Calculations on Al_{Be} in Al2BeSiN4 (I-42m) (at the allowed chemical potentials that minimize its formation energy) with r2SCAN with HSE06 band edges yield an E_form (EF at midgap) of -1.12 eV. With r2SCAN+rVV10 with HSE06 band edges, we obtain for interstitial H in Cd4SeS3 (Pmn21) (in the growth that favours it most) an E_form (EF at midgap) of 1.32 eV. With r2SCAN+rVV10 with HSE06 band edges, we obtain for Cd_{Ag} in silver cadmium indium sulfide AgCdInS3 (Cm) (at the allowed chemical potentials that minimize its formation energy) an E_form (EF at midgap) of 0.15 eV. Calculations on interstitial S in Zn5SeS4 (I-4m2) (in the growth that favours it most) with r2SCAN with HSE06 band edges yield an E_form (EF at midgap) of 2.49 eV. Calculations on V_{Li} in potassium lithium aluminum phosphide K2LiAlP2 (Ibam) (at the allowed chemical potentials that minimize its formation energy) with r2SCAN with HSE06 band edges (remark: further charges may be stable) yield an E_form (EF at midgap) of 0.31 eV. With r2SCAN with HSE06 band edges, we obtain for V_{As} in SnBeAsP (I2_12_12_1) (at the allowed chemical potentials that minimize its formation energy) an E_form (EF at midgap) of 1.42 eV. Calculations on Mg_{Cu} in La-Cu-Bi compound La3Cu3Bi4 (I-43d) (at the allowed chemical potentials that minimize its formation energy) with r2SCAN+rVV10 with HSE06 band edges yield an E_form (EF at midgap) of 1.16 eV. Calculations on V_{O} in magnesium hafnium oxide MgHf2O5 (Cmcm) (8f (0, 0.05, 0.11), growth conditions giving the lowest defect formation energy) with r2SCAN with HSE06 band edges (remark: further charges may be stable) yield an E_form (EF at midgap) of -0.15 eV. With r2SCAN with HSE06 band edges, we obtain for Al_{Zn} in calcium zinc oxide Ca5ZnO6 (C2/m) (at the allowed chemical potentials that minimize its formation energy) an E_form (EF at midgap) of 0.44 eV. With r2SCAN with HSE06 band edges, we obtain for S_{O} in Dy2OS2 (Pnma) (at the allowed chemical potentials that minimize its formation energy) (remark: further charges may be stable) an E_form (EF at midgap) of 1.80 eV. With r2SCAN+rVV10 with HSE06 band edges, we obtain for As on S's site in BS2 (P21/c) (site 4e at 0.39 0.74 0.78, in the growth that favours it most) an E_form (EF at midgap) of 1.22 eV. With r2SCAN+rVV10 with HSE06 band edges, we obtain for Zn_{Bi} in Ba-Zn-Bi compound Ba2ZnBi2 (Ibam) (at the allowed chemical potentials that minimize its formation energy) an E_form (EF at midgap) of 1.88 eV.